compound; symmetry; method; CIELAB lightness; a* (CIELAB colour); colour coordinate b*; CIELAB chroma
orthorhombic Ta6Mo5Si; No. 71; DFT (r2SCAN); 80; 1; 2; 2
tetragonal CaMn2Si2; No. 139; DFT (r2SCAN); 78; -2; 9; 9
tetragonal Mg2Ru5SiP2; No. 127; DFT (r2SCAN); 72; -4; -1; 4
CaCoZnGa2; P4/mmm; DFT (r2SCAN); 75; -1; -4; 4
monoclinic Dy2Al3Si2; No. 12; DFT (r2SCAN); 80; 0.00; -1; 1
tetragonal La2YAu2; No. 127; DFT (r2SCAN); 81; 2; 4; 4
tetragonal ZrPt9Al2; No. 123; DFT (r2SCAN); 82; -1; -3; 3
orthorhombic Ti4CuC2; No. 63; DFT (r2SCAN); 71; 1; -1; 2
tetragonal FeCoRh4Ga2; No. 123; DFT (r2SCAN); 78; 0.00; -1; 1
hexagonal SrMg6Ag4; No. 187; DFT (r2SCAN); 92; -1; 8; 8
tetragonal Hf2MoGa; No. 123; DFT (r2SCAN); 75; 0.00; -4; 4
orthorhombic ZrPtSi; No. 62; DFT (r2SCAN); 76; 3; 3; 4